First-principles data

Rb3TaO4 (Pnma) | DFT (r2SCAN) | vibrational free energy F_vib at T = 50 K 44 meV/atom | vibrational free energy F_vib at T = 100 K 38 meV/atom | vibrational free energy F_vib at T = 200 K 16 meV/atom | vibrational free energy F_vib at T = 298 K -15 meV/atom | vibrational free energy F_vib at T = 600 K -152 meV/atom | vibrational free energy F_vib at T = 1000 K -390 meV/atom
NaPrTe2 (Fd-3m, no. 227), V_Te defect | r2SCAN+rVV10 with HSE06 band edges (remark: further charges may be stable) | zero-phonon line energy E_ZPL for capture of a hole by the defect with charge +1 1.12 eV | structural relaxation energy after a defect of charge +1 captures a hole 0.48 eV | average vibrational quantum for hole capture by a center of charge +1 14 meV | lower bound on the HR factor for hole capture at charge +1 34.0 | crossing-point barrier for nonradiative multiphonon hole capture by the center in charge state +1 0.21 eV | PL peak position for radiative hole capture by the +1 charge state 0.64 eV
As4GaGeInZn (Pc, no. 7), (210) surface | DFT (r2SCAN) | E_surf 0.58 J m-2
monoclinic Ba2BiO6Sb | DFT (r2SCAN) | Sb 5s orbital occupancy per atom 0.7 | centroid of the occupied Sb 5s PDOS (E_VBM = 0) -8.35 eV | Sb 5p orbital occupancy per atom 1.1 | centroid of the occupied Sb 5p PDOS (E_VBM = 0) -5.03 eV | O 2p orbital occupancy per atom 5.2 | centroid of the occupied O 2p PDOS (E_VBM = 0) -2.74 eV
AlZn2Zr3 (Cmmm, no. 65) | DFT (r2SCAN) | interband part of Im ε(ω) at a photon energy of 3 eV 15 | interband part of Im ε(ω) at a photon energy of 5 eV 7.3
GeHfS (P4/nmm, no. 129), (100) surface, GeHfS termination above GeHfS | DFT (r2SCAN) | Hf surface-atom displacement along the outward normal, referenced to the slab center -0.40 Å | Ge surface-atom displacement along the outward normal, referenced to the slab center 0.24 Å | S surface-atom displacement along the outward normal, referenced to the slab center 0.03 Å
Au2Cu6Mn (C2/m, no. 12) | DFT (r2SCAN) | Mn-projected spin moment magnitude from a calculation with spin-orbit coupling 4.03 μ_B
I6SnTh (P-31c, no. 163) | r2SCAN and r2SCAN+rVV10 | maximum polar LO phonon wavenumber 161 cm^-1
bismuth sulphate (R-3c, no. 167) | DFT (r2SCAN) | valence-band separation Ev1 − Ev2 0.21 eV
Co0.79Hf0.15Mo0.06 amorphous alloy | DFT (r2SCAN) (remark: a learned potential made the glass; this method failed its lab check) | vibrational thermal conductivity at 300 K 0.65 W/mK
beta-K2SO4-type dibarium silicate, (001) surface, Ba termination above 2 O, from the bulk band edges | DFT (r2SCAN) | E_vac − E_VBM 4.32 eV
C14H8Br2F2O2 (P21/c, no. 14) | r2SCAN+rVV10 | EFG Vzz (O) 17.7 ×10²¹ V/m² | electric field gradient asymmetry η at the oxygen nucleus 0.76 | O quadrupolar coupling constant CQ (absolute value) 11.0 MHz | max. NQR freq. (O) 3.02 MHz | EFG Vzz (Br) 73.7 ×10²¹ V/m² | electric field gradient asymmetry η at the bromine nucleus 0.05